First-principles data

TbHg(110)/Mo3Si(100) stack, coincidence cell 2 / r²SCAN+rVV10 / ideal work of separation (W_sep): 2.86 J/m^2 / shortest film–substrate distance: 2.66 angstrom / contact potential Vc: -0.375 eV
diamond cubic Si [Fd-3m], C on Si's site next to S on Si's site / DFT-r2SCAN / binding energy of the complex for C_{Si}⁰ + S_{Si}⁺ ⇌ (C_{Si}-S_{Si})⁺ (positive = bound): 0.67 eV / binding energy of the complex for C_{Si}⁰ + S_{Si}⁰ ⇌ (C_{Si}-S_{Si})⁰ (positive = bound): 1.05 eV
FeNi4 [C2/m], (100) surface, 10.7 Å film / DFT-PBEsol / magnetic moment: 1.05 μ_B/atom
PaNH2 [Pmmn] / DFT-r2SCAN / calculated band gap: 0.40 eV
Zr2SrN3 [P-3m1] / DFT-r2SCAN / magnetic moment: 0.00 μ_B/atom
Pd3Sr2P3 [Immm], holes in the valence band / HSE06 + spin-orbit coupling / Seebeck coefficient (1e+18 cm⁻³ doping, 600 K): -2 μV/K / Seebeck coefficient (1e+19 cm⁻³ doping, 600 K): -2 μV/K / Seebeck coefficient (1e+20 cm⁻³ doping, 600 K): -2 μV/K / Seebeck coefficient (1e+21 cm⁻³ doping, 600 K): -5 μV/K
PdTi7 [I4/mmm] / DFT-r2SCAN / plasma energy ħω_p: 2.74 eV / Fermi-surface rms average of vF: 2.62 ×10⁵ m/s / bulk resistivity × electron mean free path: 18.3 ×10⁻¹⁶ Ω m² / min. plasma freq.: 2.23 eV / largest principal value of ωp: 2.96 eV / ρ × λ (best axis): 16.0 ×10⁻¹⁶ Ω m²
PrHg(100)/Cu3TaTe4(100) stack / r²SCAN+rVV10 / shortest film–substrate distance: 2.86 angstrom / interface dipole Δ: -0.78 eV
TiSi2 [Pnma] / DFT-r2SCAN / formation energy: -0.46 eV/atom [experiment: TiSi2 (Fddd): formation enthalpy -42.9 kcal/mol (298 K)]
BaSb2Se4 [P2_1/c], Sb_{Se} center, site 4e, (x, y, z) = (0.4, 0.08, 0.4), μ limit with the lowest defect E_form / r²SCAN+rVV10 with HSE06 band edges (remark: further charges may be stable) / formation energy with the Fermi level at midgap: 1.02 eV
rutile tin dioxide [P4_2/mnm] / rev-vdW-DF2 / unit-cell parameter a: 4.791 angstrom / c lattice constant: 3.231 angstrom [experiment: a = 4.738, c = 3.187 Å (tetragonal)]
VSi4C5 [P3m1] / DFT-PBEsol / V/N: 10.5 Å3/atom
InTlO3 [R-3] / DFT-r2SCAN / principal EFG component Vzz at the Tl site: 14.1 ×10²¹ V/m² / ηQ(Tl): 0.00 / principal EFG component Vzz at the In site: 4.22 ×10²¹ V/m² / ηQ(In): 0.00 / In NQCC (absolute value): 78.7 MHz / highest NQR transition frequency for In: 13.1 MHz
CaBi2O4 [Fdd2] / DFT-r2SCAN / average Ca Bader charge: 1.59 e / average Bi Bader charge: 1.81 e / average O Bader charge: -1.30 e
ScLi5O4 [P2/m] / r²SCAN + spin-orbit coupling / r2SCAN Eg w/ SOC: 4.47 eV
Ba2PdPt4As3 [P-4m2] / DFT-r2SCAN / DOS at the Fermi level: 0.50 per eV per atom
RuIr4 [I4/m] / DFT-r2SCAN / modulus of rigidity: 246 GPa / elastic modulus (E): 605 GPa / Poisson's ratio σ: 0.23 / theoretical density: 20.6 g/cm3 / bulk modulus (K): 372 GPa / universal anisotropy index (5G_V/GR + KV/KR − 6): 0.19
Dy2GeBr2 [P-3m1] / r²SCAN+rVV10 / in-plane (ab) hole effective mass: 0.71 m0 / mh* along c: 16 m0
Zn2TiZr2 [Cmmm] / DFT-r2SCAN / ρλ figure of merit along the worst transport axis: 21.0 ×10⁻¹⁶ Ω m²
TmPdGa [Pnma] / DFT-r2SCAN / imaginary part of the interband dielectric function at 0.5 eV: 76 / imaginary part of the interband dielectric function at 0.75 eV: 60 / imaginary part of the interband dielectric function at 1 eV: 34 / imaginary part of the interband dielectric function at 1.25 eV: 24 / imaginary part of the interband dielectric function at 1.5 eV: 20 / imaginary part of the interband dielectric function at 2 eV: 14
MgB4O7 (magnesium tetraborate) [P6_122] / DFT-r2SCAN / modulus of rigidity: 153 GPa / elastic modulus (E): 369 GPa
ZnCd3S3Te [R3m] / GW (G₀W₀@r²SCAN) / calculated band gap: 1.85 eV
I4/mmm MoSi2(110) on Cmc21 SrBi2Ta2O9(100) / r²SCAN+rVV10 / shortest film–substrate distance: 1.71 angstrom / interface dipole Δ: -0.14 eV
alpha-cadmium tellurite / DFT-r2SCAN / average atomic basin volume of cadmium from Bader analysis: 14.8 Å3 / average atomic basin volume of tellurium from Bader analysis: 18.8 Å3 / average atomic basin volume of oxygen from Bader analysis: 14.1 Å3
Tl3Ho [Pm-3m], (110) surface plane, terminated by a half-occupied layer of Tl, with HoTl beneath / DFT-r2SCAN / Δz of surface Tl (positive away from the slab center): -0.06 angstrom
Mn2CoPb3 [Cmmm] / PBEsol+DMFT / maximum dynamically screened moment of a d shell in the paramagnetic state: 3.014 μB / maximum instantaneous local moment of a d shell: 3.278 μB
RuCoNb6 [Pm-3] / DFT-r2SCAN / largest on-site spin moment (sphere-integrated): 1.52 μB
SnBe2SiP4 [I-4], holes in the valence band / HSE06 + spin-orbit coupling / max. power factor/τ (Seebeck magnitude ≥ 100 μV/K, T = 300 K): 8.7 ×10¹⁰ W/(m K² s) / max. power factor/τ (Seebeck magnitude ≥ 100 μV/K, T = 600 K): 35 ×10¹⁰ W/(m K² s)
K2RhF6 (potassium hexafluororhodate(IV)) [P-3m1] / DFT-r2SCAN / phonon cutoff frequency: 638 cm^-1 / highest LO phonon frequency at Γ: 636 cm^-1 / average phonon frequency ⟨ω⟩: 240 cm^-1 / Debye temperature θD from the average phonon frequency: 461 K / largest gap in the phonon spectrum: 98 cm^-1 / energy of zero-point lattice vibrations: 44.6 meV atom⁻¹
In2CaAs2 [P6_3/mmc] / r²SCAN and r²SCAN+rVV10 / electronic part of the relative permittivity (εel): 11.7 / ionic dielectric constant ε_ion: 6.77 / refractive index n: 3.42 / linear birefringence: 0.277 / reflectance in the transparent region below the gap: 0.300 / electronic polarizability volume: 24.7 Å³ per formula unit
MnPt(101)/Zn2PN3(100) stack / r²SCAN+rVV10 (remark: this method failed a lab check: work of separation) / ideal work of separation (W_sep): 1.71 J/m^2
CeYS3 [Pnma] / DFT-r2SCAN / electron m* (∥ b): 0.55 m0 / electron effective mass along a: 0.78 m0 / c-axis electron effective mass: 0.84 m0